Calculated properties

silica (SiO2) [P6222] / SevenNet-l3i5+D3(BJ) (machine-learned potential) / volume of the unit cell 124.6 Å³ / number of formula units Z 3